DFT results

## ScAsS [P4/nmm, No. 129]
GGA-PBEsol results
density: 4.78 g/cm^3
density of states at the Fermi energy: 0.08 per eV per atom

## Ag3BiSe3 [R3c, No. 161]
r2SCAN+D4 results
heat of formation: -0.2 eV atom⁻¹

## B2TeO6 [P21/c]
r²SCAN results
density: 4.15 g/cm^3
formation energy with respect to competing phases: 15 meV/atom
atomisation energy per atom: 5.33 eV atom⁻¹

## Rb2AgAs [Cmcm, No. 63]
r2SCAN+rVV10 results
heat of formation: -0.5 eV atom⁻¹

## Cu6Zn [C2/m]
GGA-PBEsol results
calculated bandgap energy: 0.0 eV

## RuW7 [Im-3m, No. 229]
GGA-PBE results
calculated bandgap energy: 0.0 eV

## HgTe [F-43m]
GGA-PBEsol results
unit cell dimension a: 6.517 Å
density: 7.874 g/cm^3
avg. NN distance rNN: 2.822 Å
lab value: a = 6.462 Å (zincblende, 298 K), density = 8.12 g/cm³ (zincblende, calculated from unit cell)

## B9O [C2/m, No. 12]
r²SCAN results
heat of formation: -0.5 eV atom⁻¹

## solid solution of 20 mol% GaSe in InSe, Zn-doped at a level of 10^15 cm⁻³, after growth at 325 °C with anion share 0.6
VASP (PBEsol with hybrid band edges) results
remark: in holes, at the solubility limit
log10 doping limit (cm⁻³): 13.64

## Cd2PbAs2 [P-3m1, No. 164]
HSE results
calculated smallest valence-to-conduction band separation at the same k-point: 0.36 eV

## rhombohedral perovskite potassium niobate, -2.25% (0001) biaxial strain
GGA-PBEsol results
remark: doubtful
hole effective mass (harmonic mean over directions): 1.430 m0

## Mo2Ni3Ir3 [P-6m2, No. 187]
r²SCAN results
maximum local moment m_max: 0.11 Bohr magnetons
μ_0M_s: 0.04 T
absolute spin polarisation at the Fermi level: 22 %
E(lowest non-FM order) − E(FM): 1 meV per magnetic atom